Calculated properties

Crystal	Symmetry	Case	Functional	Remark	Result	lab value
ZnSn₂Se₄	C2	-	r2SCAN+rVV10	-	band centre from the valence band top (filled shells, Se 4p) -3.14 eV	-
ordered Ta₀.₅Nb₁.₅S₃	P6₃22	-	r2SCAN shifted to the HSE06 gap	-	calculated onset above band gap 0.37 eV; onset of direct absorption at 10 per μm 1.25 eV; direct absorption at 589 nm 31 per μm; efficiency of an ideal solar cell 0.5 μm thick by direct absorption 16.0 %	-
Cu₂WTe₄	I-42m	electron carriers	r2SCAN+SOC	The undoped crystal's own electrons and holes change the coefficient by 10 μV/K or more up to 10¹⁸ per cm³ at 600 K and up to 10¹⁹ at 900 K, and the second set's often at heavier doping and lower temperature too. Those values, of which some even have their sign reversed, hang on the gap, and on giving electrons and holes the same relaxation time. r2SCAN usually makes a gap too narrow. HSE06 gives these bands a gap of 0.95 eV	Seebeck coefficient at 900 K (doping 1e+18 per cm³) 204 μV/K; Seebeck coefficient at 900 K (doping 1e+19 per cm³) -171 μV/K; Seebeck coefficient at 900 K (doping 1e+20 per cm³) -380 μV/K; Seebeck coefficient at 900 K (doping 1e+21 per cm³) -204 μV/K	-
FeRuO₄	P2₁/c	-	DFT (r2SCAN)	-	calculated least direct gap 0.37 eV	-
Pm-3m TbZn(110) on C2221 Y3TaO7(010), fit 3	-	-	r2SCAN+rVV10	-	shortest distance across 2.16 Å; interface dipole 1.04 eV	-
Ba₂ScSbO₆	Fm-3m	-	DFT (r2SCAN)	-	energy above hull 0.0 meV/atom; cohesive energy 5.72 eV/atom; density 6.42 g/cm³; formation energy with spin-orbit coupling -2.950 eV/atom	Ba2ScSbO6 (tetragonal): density 6.54 g/cm³
InAsS₃	Pnma	vacant In site	r2SCAN+rVV10 with HSE06 band edges	further charges may be stable	zero phonon line (hole capture at charge +2) 1.22 eV; relaxation energy (hole capture at charge +2) 1.35 eV	-
ZnS0.4375Se0.125Te0.4375/ZnSe0.8125Te0.1875 on GaAs(001)	-	-	HSE06+SOC	-	electron barrier from the first layer into the second -0.256 eV; hole barrier from the first layer into the second 0.129 eV; calculated first layer's gap 2.13 eV; calculated second layer's gap 2.01 eV	-
ScNb₃C₄	Cmmm	-	DFT (r2SCAN)	-	shear modulus 205 GPa; Young's modulus 492 GPa	-
Cu2GeSe2S	Imm2	-	DFT (r2SCAN)	-	shear modulus 29.9 GPa; Young's modulus 78.6 GPa; Poisson ratio 0.32; density 5.27 g/cm³; hydrostatic bulk modulus 71.3 GPa; universal anisotropy index 1.0	-
NaPO₃NH₃	P6₃	substitutional Mg impurity at the Na site, atomic chemical potentials pinned by the products of host decomposition	r2SCAN with HSE06 band edges	further charges may be stable	formation energy with Fermi level in mid gap 0.86 eV	-
Pd₁₂Au₆Sn	R-3	-	DFT (r2SCAN)	-	density 14.15 g/cm³; energy above competing phases 3 meV/atom; cohesive energy 4.03 eV/atom; states at Fermi level 0.57 per eV per atom	-
MnCoPd₆	P4/mmm	-	DFT (r2SCAN)	-	density 10.8 g/cm³	-
TaMoS₂Se₂	P2/m	isolated sheet, 1-layer	r2SCAN+D3(BJ)	-	density of states within about 0.2 eV of the Fermi level 0.456 states/eV per atom	-
ordered AgIn₀.₅Ga₀.₅Te₂	I-4	P = 4 GPa	DFT (PBEsol)	-	lowest optical phonon at the zone centre (negative if imaginary) 12.96 cm⁻¹	-
FeIrBr₆	P-31c	-	r2SCAN+U+rVV10	-	shear modulus 13 GPa; Young's modulus 33 GPa	-